compound; symmetry; method; n-type conductivity effective mass from HSE06 bands [m_e]
NaNdO2; I41/amd, tetragonal; a thermal average over PBEsol's bands (fitted to HSE06's); 0.418